| compound | symmetry | theory | result |
|---|---|---|---|
| V3Cr3Sb2 | R32 | PET-MAD-S 1.6 (machine-learned potential) | conventional cell volume (hexagonal axes, Z = 3) 336.4 Å³ |
| hexagonal Sc2Al | P63/mmc, hexagonal | PBEsol | conventional cell volume (6 atoms) 124.2 Å³ |
| LaNiRhGaSb | P4/nmm | r2SCAN | conventional cell volume (Z = 2) 192.8 Å³ |
| orthorhombic EuLu2O4 | Pnma, orthorhombic | r2SCAN | conventional cell volume 385.0 Å³; number of atoms in the cell 28 |
| orthorhombic ScAlGe | Cmcm, orthorhombic | r2SCAN | conventional cell volume (12 atoms) 214.4 Å³ |
| trigonal Na2SnGeP2 | P3m1, trigonal | r2SCAN+rVV10 | conventional cell volume 139.2 Å³; number of formula units Z 1 |
| perovskite magnesium metagermanate | Pnma, orthorhombic | LDA | conventional cell volume 180.3 Å³; number of formula units Z 4 |
| L10 ZnPd | P4/mmm | PET-OMat-S (machine-learned potential) | conventional cell volume (2 atoms) 28.91 Å³ |